Simulation summary

* Cs2IBr8 (P-1): r2SCAN+rVV10 cell volume 422.2 Å³, number of atoms in the cell 11
* SnIn2ZnP4 (I-42m): PBEsol+D3(BJ) conventional cell volume 369.8 Å³, number of atoms in the cell 16
* Ni2Y2Te (P-6m2): LDA unit-cell volume (5 atoms) 104.2 Å³, volume per atom 20.84 Å³
* Pt5S8Se2 (P-3m1): rev-vdW-DF2 unit-cell volume 279.4 Å³, number of formula units Z 1, volume per atom 18.63 Å³
* CaScSeS (R3m): r²SCAN cell volume (hexagonal axes, Z = 3) 257.2 Å³, volume per atom 21.43 Å³
* tricopper silicide (Cu3Si) (Pm-3m): GGA-PBEsol unit cell volume (4 atoms) 46.25 Å³
* WZrB4 (P-6m2): PET-OMat-S (machine-learned potential) conventional cell volume (12 atoms) 121.3 Å³, volume per atom 10.11 Å³
* Mg4Ge3Se5Te2 (R3m): SevenNet-l3i5 (machine-learned potential) cell volume V (hexagonal axes, Z = 3) 981.2 Å³, volume per atom 23.36 Å³
* diindium trioxide (In2O3) (C2/m): PET-OMAD-S+D3(BJ) (machine-learned potential) conventional cell volume (20 atoms) 260.0 Å³, volume per atom 13.00 Å³
* TaTiC2 (P4/mmm): LDA conventional cell volume 41.06 Å³, number of formula units Z 1
* eta-carbide-type Cu2Ti4O: r²SCAN unit cell volume (Z = 16) 1477 Å³
* Al2Ge2O7 (P2/m): r²SCAN cell volume 423.3 Å³, number of atoms in the cell 44
* uranium dibismuthide (UBi2) (P4/nmm): rVV10 (remark: not the ground state) cell volume (6 atoms) 188.1 Å³, volume per atom 31.35 Å³
* VHfSi (Fmmm): r²SCAN unit cell volume (Z = 8) 380.4 Å³
* CdZnMgS3 (P1): HSE06 cell volume (Z = 2) 271.1 Å³
* Ca6Si2SO (C2/m): r²SCAN unit-cell volume (20 atoms) 488.2 Å³, volume per atom 24.41 Å³